With PBE+U, we obtain for Ca4Cr6O13 (I-43m) a unit cell volume (46 atoms) of 774.2 Å³ and a volume per atom of 16.83 Å³. Calculations on Li$_2$WO$_3$(TeO$_3$) (P2$_1$/c) with rev-vdW-DF2 yield a unit cell volume of 487.2 Å³ and a number of formula units Z of 4. Calculations on Sn$_2$S$_2$SeTe (P3m1) with PBE+D3(BJ) yield a unit cell volume of 302.0 Å³ and a number of atoms in the cell of 12. Calculations on Ca$_4$Nd$_2$Pb$_2$CO (P4/mmm) with revTPSS yield a unit cell volume (Z = 1) of 245.4 Å³. With DFT (LDA), we obtain for Pb2Sn2SeS2Te (Pmmm) a unit cell volume of 210.9 Å³ and a number of formula units Z of 1. Calculations on sodium ferrite (NaFeO$_2$) (Pna2$_1$) with r²SCAN+U yield a unit cell volume (Z = 4) of 217.4 Å³ and a volume per atom of 13.59 Å³. Calculations on Li$_2$BiAsF$_{12}$ (P$\bar{1}$) with PET-MAD-S 1.6 (machine-learned potential) yield a unit cell volume (Z = 1) of 200.6 Å³. Calculations on ZrWS$_3$Te (P3m1) with optB88-vdW yield a unit cell volume (6 atoms) of 134.8 Å³ and a volume per atom of 22.47 Å³.